Within r2SCAN+U, the molybdenum oxide Mo₁₇O₄₇ (space group P1) is found to have an energy above the hull (EAH) of 8 meV atom⁻¹, a density of states at the Fermi level of 0.06 per eV per atom, a Sommerfeld parameter γ from the bare DOS at E_F of 9.6 mJ/(mol K²) and a density of 4.53 g/cm^3.

Within PBEsol+DMFT, the Co-Ag compound Co₃Ag (space group P6̄m2) is found to have a Sommerfeld coefficient γ of 68.36 mJ/(mol K²).

the Ba-Ir-Sn compound Ba₂Ir₃Sn₅ (space group Ibam) was studied in r2SCAN meta-GGA, where its energy above the hull (EAH) equals 45 meV atom⁻¹, its crystal binding energy relative to isolated atoms equals 4.68 eV atom⁻¹, its density of states at the Fermi level equals 0.46 per eV per atom, its Sommerfeld parameter γ from the bare DOS at E_F equals 10.9 mJ/(mol K²), its density equals 9.85 g/cm^3 and its E_form (SOC) equals -0.494 eV atom⁻¹.

Within r2SCAN meta-GGA, Zr6IrP2 (space group P-62m) is found to have an energy above the hull (EAH) of 67 meV atom⁻¹, a crystal binding energy relative to isolated atoms of 6.32 eV atom⁻¹, a density of states at the Fermi level of 0.93 per eV per atom, a Sommerfeld parameter γ from the bare DOS at E_F of 19.62 mJ/(mol K²), a density of 7.68 g/cm^3 and an E_form (SOC) of -0.987 eV atom⁻¹.

Within r2SCAN meta-GGA, the rhodium bismuth hydride Rh₃BiH (space group Pm3̄m) is found to have an energy above the hull (EAH) of 0.0 meV atom⁻¹, a crystal binding energy relative to isolated atoms of 4.27 eV atom⁻¹, a density of states at the Fermi level of 0.61 per eV per atom, a Sommerfeld parameter γ from the bare DOS at E_F of 7.15 mJ/(mol K²), a density of 13.05 g/cm^3 and an E_form (SOC) of -0.033 eV atom⁻¹.

the Ta-Ir-Zn compound TaIr₂Zn (space group I4/mmm) was studied in r2SCAN meta-GGA, where its energy above the hull (EAH) equals 0.0 meV atom⁻¹, its crystal binding energy relative to isolated atoms equals 6.56 eV atom⁻¹, its density of states at the Fermi level equals 0.25 per eV per atom, its Sommerfeld parameter γ from the bare DOS at E_F equals 2.40 mJ/(mol K²), its density equals 17.67 g/cm^3 and its E_form (SOC) equals -0.633 eV atom⁻¹.

Within PBEsol+DMFT, the Li-Pd-Ni compound LiPd₂Ni₉ (space group P3̄m1) (lattice fixed to that of LiPd₂Cu₉) is found to have a Sommerfeld coefficient γ of 332.4 mJ/(mol K²).

VN₂S₆ (space group R3) (ε_biax = +1.5% in the (0001) plane) was studied in PBEsol+DMFT, where its Sommerfeld coefficient γ equals 12.573 mJ/(mol K²).